Compound  Symmetry  Method  Result
monoclinic AuK3Cl6  P21/c, #14  r2SCAN+rVV10  energy above the hull (EAH) 32 meV/atom; atomization energy per atom 3.03 eV per atom; calculated density 3.16 g/cm³; DFT+SOC formation energy -1.587 eV per atom
monoclinic Ta2Mn2O7  C2/m, #12  r2SCAN+U  energy above the hull (EAH) 65 meV/atom; calculated density 6.15 g/cm³; DFT+SOC formation energy -2.761 eV per atom